With r2SCAN, we obtain for monoclinic YGdO₄ (space group Cm) a volume of 13.1 Å³/atom.